- VNiRuRh [Pmmm]: r²SCAN unscreened Drude plasma energy 5.17 eV, smallest principal Drude plasma energy ħω_p 4.44 eV, lowest bulk plasmon energy 9.48 eV, −Re(ε)/Im(ε) at a wavelength of 633 nm 0.31, percentage of solar radiation absorbed by an opaque slab 28 %, daylight transmittance of a 10 nm film 8 %
- ScRuRhAl [Pmmm]: r²SCAN unscreened Drude plasma energy 5.39 eV, smallest principal Drude plasma energy ħω_p 5.19 eV, lowest bulk plasmon energy 16.74 eV, percentage of solar radiation absorbed by an opaque slab 47 %, daylight transmittance of a 10 nm film 29 %, hyperbolic spectral bandwidth Δ(ħω) 0.00 eV
- Sc3Ni2IrAl3 [P-62m]: r²SCAN unscreened Drude plasma energy 3.63 eV, smallest principal Drude plasma energy ħω_p 2.52 eV, lowest bulk plasmon energy 15.37 eV, percentage of solar radiation absorbed by an opaque slab 40 %, daylight transmittance of a 10 nm film 24 %, hyperbolic spectral bandwidth Δ(ħω) 0.00 eV
- W3Mo [Fm-3m]: r²SCAN unscreened Drude plasma energy 7.23 eV, lowest bulk plasmon energy 15.73 eV, percentage of solar radiation absorbed by an opaque slab 37 %, daylight transmittance of a 10 nm film 17 %, ⟨ε_2^inter⟩ (800–2500 nm) 24
- HfAsS [Immm]: r²SCAN unscreened Drude plasma energy 1.96 eV, smallest principal Drude plasma energy ħω_p 0.86 eV, lowest bulk plasmon energy 21.05 eV, percentage of solar radiation absorbed by an opaque slab 57 %, daylight transmittance of a 10 nm film 30 %, hyperbolic spectral bandwidth Δ(ħω) 0.24 eV
- AuZr4S8 [F-43m]: r²SCAN unscreened Drude plasma energy 2.22 eV, lowest bulk plasmon energy 0.73 eV, width of the transparent region above the plasmon frequency 0.15 eV, percentage of solar radiation absorbed by an opaque slab 70 %, daylight transmittance of a 10 nm film 38 %, ⟨ε_2^inter⟩ (800–2500 nm) 1.3
- Mg2NiRh [P4/mmm]: r²SCAN unscreened Drude plasma energy 5.27 eV, smallest principal Drude plasma energy ħω_p 5.06 eV, lowest bulk plasmon energy 14.96 eV, −Re(ε)/Im(ε) at a wavelength of 633 nm 0.57, percentage of solar radiation absorbed by an opaque slab 35 %, daylight transmittance of a 10 nm film 30 %
- SrCaRu2Si2 [P4mm]: r²SCAN unscreened Drude plasma energy 2.02 eV, smallest principal Drude plasma energy ħω_p 1.38 eV, lowest bulk plasmon energy 15.52 eV, percentage of solar radiation absorbed by an opaque slab 52 %, daylight transmittance of a 10 nm film 37 %, hyperbolic spectral bandwidth Δ(ħω) 0.05 eV